DFT-r2SCAN gives the (110) surface of Tl3VSe4 (space group I-43m) a surface ionization potential of 5.35 eV. DFT-HSE06 predicts that the (011) surface of BPS4 (space group I222) (ending in S over S and BP, from the bulk band edges) has a surface ionization potential of 6.55 eV. DFT-r2SCAN predicts that the Cu4ZrSe4 (101) surface (space group I-42m) has a surface ionization potential of 4.93 eV. DFT-HSE06 gives the Zr(AsO4)F (110) surface (space group C2/m) (terminated by F over O, from the bulk band edges) a surface ionization potential of 10.26 eV. DFT-r2SCAN gives the rutile MgF2 (110) surface a surface ionization potential of 9.29 eV. DFT-PBEsol gives the K3BP2 (110) surface (space group C2/c) (thickness t = 12.3 Å) a surface ionization potential of 2.87 eV. DFT-r2SCAN gives the SrCuNiF6 (100) surface (space group C2) (thickness t = 8.1 Å) a surface ionization potential of 6.65 eV. vdW-DF2 predicts that the Ga5N2PAs2 (11-20) surface (space group R3m) (thickness t = 7.3 Å) has a surface ionization potential of 5.44 eV. DFT-HSE06 predicts that the (110) surface of VAlO3 (space group P21/m) (10.4 Å film) (remark: not the ground state) has a surface ionization potential of 6.23 eV. DFT-r2SCAN predicts that a (310) slab of Bi2(SeO3)2(SeO4) (space group C2/c) has a surface ionization potential of 6.77 eV. DFT-HSE06 predicts that the ordered GeSe0.75S0.25 (001) surface (space group P-1) (terminated by Ge over Ge and 2 Se, from the bulk band edges) has a surface ionization potential of 5.01 eV. DFT-HSE06 predicts that the matlockite-type BaClF (101) surface (space group P4/nmm) (terminated by Cl over F, from the bulk band edges) has a surface ionization potential of 8.17 eV. r2SCAN+U predicts that the Ba3Fe2WO9 (10-10) surface (space group P63mc) (terminated by BaO (out of Ba2FeWO2) over 2 O, BaFeWO (out of Ba2FeWO2) and 4 O, from the bulk band edges) has a surface ionization potential of 4.58 eV. DFT-HSE06 gives the ordered Cd0.5Zn0.5Se (001) surface (space group P-4m2) (terminated by half a layer of Zn over Se, from the bulk band edges) a surface ionization potential of 5.97 eV. DFT-r2SCAN predicts that the (001) surface of BeP2 (space group P41212) (17.0 Å film) has a surface ionization potential of 5.58 eV. DFT-HSE06 predicts that the CaIr2P2 (0001) surface (space group P3221) (terminated by half a layer of Ir over P, from the bulk band edges) has a surface ionization potential of 4.41 eV. Measurements on MoO3 (Pnma) find a surface ionisation energy of 9.5 eV. DFT-HSE06 predicts that the beta′-MoO3 (010) surface (terminated by 2 O over Mo2O3, from the bulk band edges) has a surface ionization potential of 8.73 eV. DFT-HSE06 predicts that the elpasolite Cs2KFeF6 (110) surface (terminated by 2 F over Cs2KFeF2, from the bulk band edges) has a surface ionization potential of 8.20 eV. DFT-HSE06 predicts that the ordered InP0.25Sb0.75 (11-20) surface (space group R3m) (thickness t = 6.7 Å) has a surface ionization potential of 5.09 eV. r2SCAN+rVV10 gives the (10-1) surface of SO3 (space group P21/c) (ending in O over S, from the bulk band edges) a surface ionization potential of 9.71 eV. DFT-r2SCAN predicts that the BaAgP3O9 (011) surface (space group P212121) (terminated by BaO over O, from the bulk band edges) has a surface ionization potential of 5.44 eV. DFT-HSE06 gives the scheelite-type ThGeO4 (101) surface (terminated by O over Ge, from the bulk band edges) a surface ionization potential of 8.52 eV. OFR2 predicts that the Na3Ca2BiO6 (001) surface (space group Fddd) (thickness t = 10.0 Å) has a surface ionization potential of 4.04 eV. DFT-r2SCAN predicts that the (110) surface of LiWSbO6 (space group Pbcn) (ending in LiO over O, from the bulk band edges) has a surface ionization potential of 7.85 eV. r2SCAN+U gives a (110) slab of Rb2VO(P2O7) (space group P212121) (terminated by O over RbO, from the bulk band edges) a surface ionization potential of 5.31 eV. DFT-HSE06 gives the TiGeO4 (110) surface (space group Cmmm) (terminated by O over Ge, from the bulk band edges) a surface ionization potential of 9.42 eV. DFT-HSE06 predicts that the (100) surface of cubic RbNiF3 (space group Pm-3m) (ending in NiF2 over RbF, from the bulk band edges) has a surface ionization potential of 8.36 eV. DFT-HSE06 predicts that the K3BS3 (100) surface (space group P21/c) (terminated by K over S, from the bulk band edges) has a surface ionization potential of 4.33 eV. DFT-HSE06 gives the Y2ScN3 (10-11) surface (space group P-3m1) (terminated by half a layer of Sc over N, from the bulk band edges) a surface ionization potential of 3.12 eV. DFT-r2SCAN gives the Ga2Al4O9 (10-11) surface (space group P-3c1) (terminated by 3 O over GaAl2, from the bulk band edges) a surface ionization potential of 8.51 eV. r2SCAN+rVV10 predicts that the Sc2O2S (10-10) surface (space group P63/mmc) has a surface ionization potential of 6.01 eV. r2SCAN+rVV10 gives the Gd3NTe3 (100) surface (space group Pnma) a surface ionization potential of 4.99 eV.